DFT results

r²SCAN gives Ti5B4N3 (space group P-3m1) a magnetic moment of 0.0 μ_B/atom.
r²SCAN predicts that Mg2Rh4Ge2H (space group C2/m) (without spin polarization) has a mass density of 8.66 g/cm³, a cohesive energy per atom of 4.41 eV/atom and a D(EF) of 0.283 per eV per atom.
r2SCAN+rVV10, averaged at 300 K predicts that Tl2CaHfS4 (space group C2/c) has an average effective mass of holes of 0.34 mₑ.
r2SCAN+rVV10 gives AuBSe2 (space group Ibam) a mean atomic volume of 20 Å^3/atom.
r²SCAN predicts that Ti7B10C2 (space group R-3m) has an E_form of -1.1 eV/atom.
r2SCAN+U predicts that Mn3Fe2O2F8 (space group P-421m) has a mass density of 4.20 g/cm³ and a decomposition energy (negative if stable) of 32 meV per atom.
r²SCAN gives NaMn2O4 (space group P4122) a largest local moment of 3.21 μB, a saturation magnetisation μ_0M_s of 0.00 T and a FM stabilisation energy against the most favourable competing order of -52.7 meV per magnetic atom.
r2SCAN+U predicts that Pt2CrO6 (space group C2/m) has an E_form of -1.1 eV/atom.